DFT results

Q: What does DFT (r2SCAN) give for Al$_4$Pd$_2$Y$_3$ (C2/m)?
A: The interband ε$_2$ at 3 eV is 9.7 and the interband ε$_2$ at 5 eV is 7.1.

Q: What does DFT (r2SCAN) give for IrMoRhRu (Pmmm)?
A: The interband ε$_2$ at 0.5 eV is 72, the interband ε$_2$ at 0.75 eV is 100, the interband ε$_2$ at 1 eV is 77, the interband ε$_2$ at 1.25 eV is 75, the interband ε$_2$ at 1.5 eV is 65 and the interband ε$_2$ at 2 eV is 47.

Task: estimate the DFT (r2SCAN) result for LaNi$_3$Zn$_2$ (P6/mmm).
Answer: interband ε$_2$ at 0.5 eV 68, interband ε$_2$ at 0.75 eV 55, interband ε$_2$ at 1 eV 40, interband ε$_2$ at 1.25 eV 31, interband ε$_2$ at 1.5 eV 28 and interband ε$_2$ at 2 eV 14

Task: estimate the r²SCAN+U result for Cu$_3$O$_4$Sn (I$\bar{4}$2m).
Answer: interband ε$_2$ at 3 eV 1.6 and interband ε$_2$ at 5 eV 2.7

Task: estimate the DFT (r2SCAN) result for CmO$_2$ (Fm$\bar{3}$m).
Answer: interband ε$_2$ at 3 eV 0.67 and interband ε$_2$ at 5 eV 3.1

Q: What does DFT (r2SCAN) give for AgAu$_2$Mn (Fm$\bar{3}$m)?
A: The interband ε$_2$ at 0.5 eV is 95, the interband ε$_2$ at 0.75 eV is 87, the interband ε$_2$ at 1 eV is 45, the interband ε$_2$ at 1.25 eV is 19, the interband ε$_2$ at 1.5 eV is 14 and the interband ε$_2$ at 2 eV is 14.

Task: estimate the DFT (r2SCAN) result for Ag$_{16}$Ca$_6$N (Im$\bar{3}$m).
Answer: interband ε$_2$ at 0.5 eV 101, interband ε$_2$ at 0.75 eV 47, interband ε$_2$ at 1 eV 35, interband ε$_2$ at 1.25 eV 27, interband ε$_2$ at 1.5 eV 21 and interband ε$_2$ at 2 eV 8.4

Q: What does DFT (r2SCAN) give for LaMg$_4$Y (F$\bar{4}$3m)?
A: The interband ε$_2$ at 0.5 eV is 111, the interband ε$_2$ at 0.75 eV is 64, the interband ε$_2$ at 1 eV is 42, the interband ε$_2$ at 1.25 eV is 30, the interband ε$_2$ at 1.5 eV is 16 and the interband ε$_2$ at 2 eV is 16.

Task: estimate the DFT (r2SCAN) result for Ti10CSb6 (P-31m).
Answer: interband ε$_2$ at 3 eV 13 and interband ε$_2$ at 5 eV 12

Task: estimate the DFT (r2SCAN) result for Ti2NbV2B6 (Cmmm).
Answer: interband ε$_2$ at 0.5 eV 61, interband ε$_2$ at 0.75 eV 45, interband ε$_2$ at 1 eV 37, interband ε$_2$ at 1.25 eV 29, interband ε$_2$ at 1.5 eV 27 and interband ε$_2$ at 2 eV 22

Task: estimate the DFT (r2SCAN) result for Ca5Ir19P12 (P-62m).
Answer: interband ε$_2$ at 0.5 eV 42, interband ε$_2$ at 0.75 eV 38, interband ε$_2$ at 1 eV 28, interband ε$_2$ at 1.25 eV 24, interband ε$_2$ at 1.5 eV 20 and interband ε$_2$ at 2 eV 17

Task: estimate the DFT (r2SCAN) result for P$_3$Zn (Pmmn).
Answer: interband ε$_2$ at 3 eV 6.3 and interband ε$_2$ at 5 eV 18

Q: What does DFT (r2SCAN) give for GaLa$_2$Ni$_4$Sn$_3$ (P$\bar{4}$m2)?
A: The interband ε$_2$ at 3 eV is 9.1 and the interband ε$_2$ at 5 eV is 7.8.

Q: What does DFT (r2SCAN) give for Ag$_4$Mg$_8$Sr (I4/mmm)?
A: The interband ε$_2$ at 0.5 eV is 123, the interband ε$_2$ at 0.75 eV is 61, the interband ε$_2$ at 1 eV is 31, the interband ε$_2$ at 1.25 eV is 17, the interband ε$_2$ at 1.5 eV is 12 and the interband ε$_2$ at 2 eV is 7.8.

Task: estimate the DFT (r2SCAN) result for Sc5HfN5 (C2/m).
Answer: interband ε$_2$ at 0.5 eV 21, interband ε$_2$ at 0.75 eV 18, interband ε$_2$ at 1 eV 16, interband ε$_2$ at 1.25 eV 12, interband ε$_2$ at 1.5 eV 8.5 and interband ε$_2$ at 2 eV 7.4

Q: What does DFT (r2SCAN) give for Ga$_6$Yb (P4/nbm)?
A: The interband ε$_2$ at 3 eV is 25 and the interband ε$_2$ at 5 eV is 6.2.